Te2Cl (C2/m)
functional: r2SCAN+D4
magnetic moment: 0.00 μB per formula unit

ZnIn2Se2S2 (F-43m)
functional: r2SCAN meta-GGA
magnetic moment: 0.00 μB per formula unit

LaMg6Ge2 (C2/m)
functional: r2SCAN meta-GGA
magnetic moment: 0.00 μB per formula unit

ZrNCl (R-3m)
functional: rev-vdW-DF2
magnetic moment: 0.00 μB per formula unit